First-principles data

## HfC [I4/mmm]
PBEsol results
volume of the conventional unit cell: 48.83 Å³
number of formula units Z: 2

## Hf5Co3 [P6_3/mcm]
r²SCAN results
volume of the conventional unit cell (16 atoms): 273.6 Å³

## GaAl3Sb2As2 [P-4m2]
r2SCAN+rVV10 results
volume of the conventional unit cell: 410.2 Å³
number of formula units Z: 2

## MgAgSn [I4/mmm]
r²SCAN results
volume of the conventional unit cell: 260.2 Å³
number of atoms in the cell: 12

## Sb4SSeTe4 [Cm]
PBE+D3(BJ) results
volume of the conventional unit cell: 581.2 Å³
number of atoms in the cell: 20
volume per atom: 29.06 Å³

## Sr2CuO2ClI [I4mm]
r²SCAN results
volume of the conventional unit cell: 291.3 Å³
number of formula units Z: 2
volume per atom: 20.80 Å³

## WMoO6 [C2]
r2SCAN+U results
volume of the conventional unit cell: 218.2 Å³
number of formula units Z: 2

## TaNbCS [Imm2]
MACE-MPA-0 (machine-learned potential) results
volume of the conventional unit cell: 108.6 Å³
number of atoms in the cell: 8